[r2SCAN] HfZr2TiO8 in #35: lowest optical phonon at the zone centre (negative if imaginary) = 92.07 cm⁻¹, mean linear thermal expansion coefficient at 300 K = 4.063 10⁻⁶/K, mean Grüneisen parameter at 300 K = 1.022, heat capacity at constant pressure at 300 K = 230.2 J/(mol K), entropy at 298.15 K = 221.4 J/(mol K)
[PBEsol] rhodium monoboride (RhB) in #194: lowest optical phonon at the zone centre (negative if imaginary) = 217.0 cm⁻¹, mean linear thermal expansion coefficient at 300 K = 7.110 10⁻⁶/K, mean Grüneisen parameter at 300 K = 1.946, heat capacity at constant pressure at 300 K = 39.90 J/(mol K), entropy at 298.15 K = 39.14 J/(mol K)
[PBEsol] AuCu in #59: lowest optical phonon at the zone centre (negative if imaginary) = 72.54 cm⁻¹, mean linear thermal expansion coefficient at 300 K = 13.95 10⁻⁶/K, mean Grüneisen parameter at 300 K = 2.395, heat capacity at constant pressure at 300 K = 49.98 J/(mol K), entropy at 298.15 K = 80.48 J/(mol K); vs experiment: AuCu (phase not stated): heat capacity 11.9 cal/(mol K) (298.15 K), standard entropy 19.1 cal/(mol K) (298.15 K); AuCu (ordered, face-centred tetragonal, P4/mmm): linear thermal expansion coefficient 13.3 10⁻⁶/K (293 K)
[PET-OMAD-S (machine-learned potential)] HfGeO4 in I41/amd: lowest optical phonon at the zone centre (negative if imaginary) = 118.2 cm⁻¹, mean linear thermal expansion coefficient at 300 K = 2.888 10⁻⁶/K, mean Grüneisen parameter at 300 K = 0.678, heat capacity at constant pressure at 300 K = 110.64 J/(mol K), entropy at 298.15 K = 110.88 J/(mol K)